| crystal | symmetry | theory | result |
|---|---|---|---|
| Ca2CuGaNi | Imm2, orthorhombic | DFT (r2SCAN) | cell volume 198.9 Å³; number of formula units Z 2 |
| MgBe2P2 | P-3m1 | DFT (PBEsol) | cell volume 70.39 Å³; number of formula units Z 1; volume per atom 14.08 Å³ |
| Ba2NiO7Si2 | P2_12_12, orthorhombic | PBE+U | cell volume 374.2 Å³; number of formula units Z 2 |
| ordered Hf2.5Ti1.5Ru | P1, triclinic | DFT (r2SCAN) | cell volume (10 atoms) 185.1 Å³ |
| Br5CuKSr | C2/c, monoclinic | r²SCAN+U+rVV10 | cell volume 1113 Å³; number of formula units Z 4; volume per atom 34.79 Å³ |
| O4SiSn | P2, monoclinic | DFT (PBEsol) | cell volume 250.6 Å³; number of formula units Z 3; volume per atom 13.92 Å³ |
| Cd2Pb2SeTe3 | Pmmm, orthorhombic | DFT (LDA) | cell volume 224.6 Å³; number of formula units Z 1 |
| Li2AlB4 | R-3m | DFT (r2SCAN) | cell volume (hexagonal axes) 218.0 Å³; number of formula units Z 3 |